PBEsol on HSE06 bands with spin–orbit coupling gives holes in AgAlTe2 (I-42d) a conductivity mass at 300 K (a) of 0.65 m_e and a conductivity mass at 300 K (c) of 0.37 m_e.